* ordered CdSnSb0.5P1.5 (C2, monoclinic), T = 600 K: r2SCAN+rVV10 frequency at 50% cumulative lattice thermal conductivity for 100 nm grains 42 cm^-1, frequency at 90% cumulative lattice thermal conductivity for 100 nm grains 105 cm^-1
* Bi2SnTe4 (R-3m), at 300 K: r2SCAN+rVV10 frequency at 50% cumulative lattice thermal conductivity for 100 nm grains 34 cm^-1, frequency at 90% cumulative lattice thermal conductivity for 100 nm grains 97 cm^-1
* NiFeSe4 (P21/c, monoclinic), T = 300 K: r2SCAN meta-GGA frequency at 50% cumulative lattice thermal conductivity for 100 nm grains 102 cm^-1, frequency at 90% cumulative lattice thermal conductivity for 100 nm grains 169 cm^-1
* Ca2GeO4 (Fddd, orthorhombic), T = 300 K: r2SCAN meta-GGA frequency at 50% cumulative lattice thermal conductivity for 100 nm grains 92 cm^-1, frequency at 90% cumulative lattice thermal conductivity for 100 nm grains 234 cm^-1
* SrGeV2O8 (C2/c, monoclinic), T = 300 K: r2SCAN meta-GGA frequency at 50% cumulative lattice thermal conductivity for 100 nm grains 63 cm^-1, frequency at 90% cumulative lattice thermal conductivity for 100 nm grains 362 cm^-1
* Ba2Sc2O5 (Pbam, orthorhombic), T = 300 K: r2SCAN meta-GGA frequency at 50% cumulative lattice thermal conductivity for 100 nm grains 77 cm^-1, frequency at 90% cumulative lattice thermal conductivity for 100 nm grains 347 cm^-1
* FeAl(BO3)2 (R-3), at 600 K: r2SCAN+U frequency at 50% cumulative lattice thermal conductivity for 100 nm grains 159 cm^-1, frequency at 90% cumulative lattice thermal conductivity for 100 nm grains 385 cm^-1
* KMgTiCl6 (C2/c, monoclinic), T = 300 K: r2SCAN+U+rVV10 frequency at 50% cumulative lattice thermal conductivity for 100 nm grains 40 cm^-1, frequency at 90% cumulative lattice thermal conductivity for 100 nm grains 140 cm^-1
* huntite-type LaSc3(BO3)4, T = 600 K: r2SCAN meta-GGA frequency at 50% cumulative lattice thermal conductivity for 100 nm grains 123 cm^-1, frequency at 90% cumulative lattice thermal conductivity for 100 nm grains 424 cm^-1
* ZnNiCoF6 (P-31c, trigonal), T = 300 K: r2SCAN+U frequency at 50% cumulative lattice thermal conductivity for 100 nm grains 88 cm^-1, frequency at 90% cumulative lattice thermal conductivity for 100 nm grains 215 cm^-1
* Cu2BeSiTe4 (I-42m, tetragonal), T = 300 K: r2SCAN+rVV10 frequency at 50% cumulative lattice thermal conductivity for 100 nm grains 57 cm^-1, frequency at 90% cumulative lattice thermal conductivity for 100 nm grains 94 cm^-1
* Co2B2O5 (P-1, triclinic), T = 600 K: r2SCAN+U frequency at 50% cumulative lattice thermal conductivity for 100 nm grains 80 cm^-1, frequency at 90% cumulative lattice thermal conductivity for 100 nm grains 264 cm^-1
* HgBeS2 (I-42d, tetragonal), T = 300 K: r2SCAN meta-GGA frequency at 50% cumulative lattice thermal conductivity for 100 nm grains 60 cm^-1, frequency at 90% cumulative lattice thermal conductivity for 100 nm grains 234 cm^-1
* ordered Ba0.5Ca0.5Te2 (P4/nbm, tetragonal), T = 300 K: r2SCAN+rVV10 frequency at 50% cumulative lattice thermal conductivity for 100 nm grains 41 cm^-1, frequency at 90% cumulative lattice thermal conductivity for 100 nm grains 81 cm^-1
* NaLa2IrO6 (P21/c), at 300 K: r2SCAN meta-GGA frequency at 50% cumulative lattice thermal conductivity for 100 nm grains 56 cm^-1, frequency at 90% cumulative lattice thermal conductivity for 100 nm grains 152 cm^-1
* TiO(IO3)2 (Cmc21, orthorhombic), T = 300 K: r2SCAN+rVV10 frequency at 50% cumulative lattice thermal conductivity for 100 nm grains 60 cm^-1, frequency at 90% cumulative lattice thermal conductivity for 100 nm grains 389 cm^-1
* PrScO3 (Pnma, orthorhombic), T = 300 K: r2SCAN meta-GGA frequency at 50% cumulative lattice thermal conductivity for 100 nm grains 70 cm^-1, frequency at 90% cumulative lattice thermal conductivity for 100 nm grains 284 cm^-1
* NpOCl4 (I4/m, tetragonal), T = 300 K: r2SCAN+rVV10 frequency at 50% cumulative lattice thermal conductivity for 100 nm grains 62 cm^-1, frequency at 90% cumulative lattice thermal conductivity for 100 nm grains 454 cm^-1
* Mg2B24C (P-4n2, tetragonal), T = 600 K: r2SCAN meta-GGA frequency at 50% cumulative lattice thermal conductivity for 100 nm grains 235 cm^-1, frequency at 90% cumulative lattice thermal conductivity for 100 nm grains 506 cm^-1
* Cu2HgSnSeS3 (Cm, monoclinic), T = 300 K: r2SCAN meta-GGA frequency at 50% cumulative lattice thermal conductivity for 100 nm grains 35 cm^-1, frequency at 90% cumulative lattice thermal conductivity for 100 nm grains 95 cm^-1
* ordered Mg0.5Zn0.5SiP2 (I-4, tetragonal), T = 600 K: r2SCAN meta-GGA frequency at 50% cumulative lattice thermal conductivity for 100 nm grains 77 cm^-1, frequency at 90% cumulative lattice thermal conductivity for 100 nm grains 207 cm^-1
* SrVO3Cl (Pnma, orthorhombic), T = 300 K: r2SCAN meta-GGA frequency at 50% cumulative lattice thermal conductivity for 100 nm grains 122 cm^-1, frequency at 90% cumulative lattice thermal conductivity for 100 nm grains 477 cm^-1
* Na4PbO4 (P-1, triclinic), T = 300 K: r2SCAN meta-GGA frequency at 50% cumulative lattice thermal conductivity for 100 nm grains 49 cm^-1, frequency at 90% cumulative lattice thermal conductivity for 100 nm grains 179 cm^-1
* In2AlCrO6 (R3, rhombohedral), T = 600 K: r2SCAN+U frequency at 50% cumulative lattice thermal conductivity for 100 nm grains 86 cm^-1, frequency at 90% cumulative lattice thermal conductivity for 100 nm grains 247 cm^-1
* ScVCo2Sb2 (Pmn21, orthorhombic), T = 600 K: r2SCAN meta-GGA frequency at 50% cumulative lattice thermal conductivity for 100 nm grains 81 cm^-1, frequency at 90% cumulative lattice thermal conductivity for 100 nm grains 155 cm^-1
* Ba2ErRuO6 (Fm-3m, cubic), T = 300 K: r2SCAN meta-GGA frequency at 50% cumulative lattice thermal conductivity for 100 nm grains 126 cm^-1, frequency at 90% cumulative lattice thermal conductivity for 100 nm grains 219 cm^-1
* Ni2FeRhO6 (R3, rhombohedral), T = 600 K: r2SCAN+U frequency at 50% cumulative lattice thermal conductivity for 100 nm grains 106 cm^-1, frequency at 90% cumulative lattice thermal conductivity for 100 nm grains 227 cm^-1
* CuS2O7 (P-1, triclinic), T = 300 K: r2SCAN meta-GGA frequency at 90% cumulative lattice thermal conductivity for 100 nm grains 242 cm^-1
* BaNd2ZnS5 (I4/mcm, tetragonal), T = 300 K: r2SCAN meta-GGA frequency at 50% cumulative lattice thermal conductivity for 100 nm grains 48 cm^-1, frequency at 90% cumulative lattice thermal conductivity for 100 nm grains 146 cm^-1
* BaTi2O5 (C2), at 300 K: r2SCAN meta-GGA frequency at 50% cumulative lattice thermal conductivity for 100 nm grains 61 cm^-1, frequency at 90% cumulative lattice thermal conductivity for 100 nm grains 361 cm^-1
* Zn2AlCr3S8 (R-3m, rhombohedral), T = 300 K: r2SCAN meta-GGA frequency at 50% cumulative lattice thermal conductivity for 100 nm grains 88 cm^-1, frequency at 90% cumulative lattice thermal conductivity for 100 nm grains 194 cm^-1
* Ba2PrRuO6 (C2/m, monoclinic), T = 300 K: r2SCAN meta-GGA frequency at 50% cumulative lattice thermal conductivity for 100 nm grains 111 cm^-1, frequency at 90% cumulative lattice thermal conductivity for 100 nm grains 339 cm^-1